First-principles data

Formula, Symmetry, Case, Method, Result
NbWSi4, P4/mmm, -, DFT-PBEsol, lowest optical-branch frequency at the BZ center (negative for an imaginary mode) 165.3 cm⁻¹; basal-plane resistivity due to electron-phonon scattering at 300 K 12.15 μΩ cm; phonon-limited resistivity along the c axis at 300 K 39.30 μΩ cm; λe-ph 0.190; mean free path le of conduction electrons at 300 K 14.18 nm
Cu2ZnTiS4, I-42m, -, vdW-DF-cx, lowest optical-branch frequency at the BZ center (negative for an imaginary mode) 54.07 cm⁻¹
tungsten diselenide, -, atomically thin sheet, SCAN, lowest optical-branch frequency at the BZ center (negative for an imaginary mode) 182.0 cm⁻¹
rhombohedral KScTe2, R-3m, -, PET-MAD-S 1.6 (machine-learned potential), lowest optical-branch frequency at the BZ center (negative for an imaginary mode) 99.36 cm⁻¹
HfZr2AlN4, I-4m2, -, DFT-PBEsol, lowest optical-branch frequency at the BZ center (negative for an imaginary mode) 68.33 cm⁻¹; basal-plane resistivity due to electron-phonon scattering at 300 K 11.38 μΩ cm; phonon-limited resistivity along the c axis at 300 K 43.30 μΩ cm; λe-ph 0.454; mean free path le of conduction electrons at 300 K 7.913 nm
Ge5Si3, P3m1, +1.5% biaxial strain in the (0001) plane, DFT-PBE, lowest optical-branch frequency at the BZ center (negative for an imaginary mode) 56.12 cm⁻¹
TaHf2C3, P-3m1, -, DFT (r2SCAN), lowest optical-branch frequency at the BZ center (negative for an imaginary mode) 99.22 cm⁻¹
ε-TiH2, I4/mmm, -, PET-OMAD-S (machine-learned potential), lowest optical-branch frequency at the BZ center (negative for an imaginary mode) 1163 cm⁻¹
Tc2Al, I4/mmm, -1.5% uniaxial strain along [001], PET-OMAD-S (machine-learned potential), lowest optical-branch frequency at the BZ center (negative for an imaginary mode) 265.7 cm⁻¹
hexagonal NiCuAl2, P-6m2, -, DFT (LDA), lowest optical-branch frequency at the BZ center (negative for an imaginary mode) 119.2 cm⁻¹
tetragonal Sb2GaP2As, I-4m2, -, DFT-PBEsol, lowest optical-branch frequency at the BZ center (negative for an imaginary mode) -27.78 cm⁻¹
rhombohedral ZrNbSi2, R-3m, -, DFT-PBEsol, lowest optical-branch frequency at the BZ center (negative for an imaginary mode) 167.7 cm⁻¹; basal-plane resistivity due to electron-phonon scattering at 300 K 45.95 μΩ cm; phonon-limited resistivity along the c axis at 300 K 76.35 μΩ cm; λe-ph 0.662; mean free path le of conduction electrons at 300 K 3.095 nm
half-Heusler HfPtGe, -, -, DFT (LDA), lowest optical-branch frequency at the BZ center (negative for an imaginary mode) 177.1 cm⁻¹; average high-frequency dielectric constant 16.83; directionally averaged long-wavelength refractive index 4.102; refractive index difference ne − no 0.000
rhombohedral ordered InTe0.5Se0.5, R3m, -, PBE+D3, lowest optical-branch frequency at the BZ center (negative for an imaginary mode) 35.13 cm⁻¹
ceria (cerium dioxide), Fm-3m, -1.5% biaxial strain in the (001) plane, DFT-PBEsol, lowest optical-branch frequency at the BZ center (negative for an imaginary mode) 295.5 cm⁻¹
tetragonal Mg2HgZnO4, P4mm, -, MACE-MPA-0 (machine-learned potential), lowest optical-branch frequency at the BZ center (negative for an imaginary mode) 48.33 cm⁻¹